{"formula": "Ga3AlNP3", "sg": "No. 25", "xc": "HSE06 hybrid DFT", "unit cell volume (8 atoms) [Å³]": 142.7}